DFT results

| Formula | Space group | Functional | Result |
|---|---|---|---|
| CsRbCr2Cl6 | P4/mmm | r2SCAN+rVV10 | cell volume 245.6 Å³; number of formula units Z 1 |
| Al3PO7 | R3m | PET-OMat-S (machine-learned potential) | cell volume (hexagonal axes, Z = 3) 344.2 Å³ |